DFT results

## Lu₅N₄ in R3̄m, on the lattice of Sc5N4
r²SCAN+D3(BJ) results
remark: without LO-TO splitting
ω_max(Γ): 659 1/cm

## Cu₂SiSe₃ in Cmc2₁
PET-OMAD-S (machine-learned potential) results
cell volume per atom: 20 Å^3/atom

## C₂H₁₆Ga₉N in P2₁
DD-PBE0 results
calculated E_g: 2.8 eV

## PuAm₂O₆ in P3̄m1
r²SCAN+U results
bare conduction-electron plasma energy E_p: 2.08 eV
lowest bare plasma energy over all polarisations: 1.27 eV
solar absorptance at zero transmittance: 76 %
T_lum (film thickness 10 nm): 87 %
mean ε2 over 800–2500 nm (interband only, no Drude term): 5.5